| crystal | symmetry | theory | result |
|---|---|---|---|
| PbRuSe4 | Cmmm | GGA-PBE | cell volume V (12 atoms) 323.0 Å³ |
| CaMgAg4In2 intermetallic | C2/m, no. 12 | GGA-PBEsol | unit-cell volume (16 atoms) 314.6 Å³ |